Calculated properties

When UIrAl (P6̄2m) is calculated with r2SCAN meta-GGA, the C11 is 203 GPa, the C12 is 82.9 GPa, the C13 is 132 GPa, the C33 is 242 GPa and the C44 is 64.4 GPa.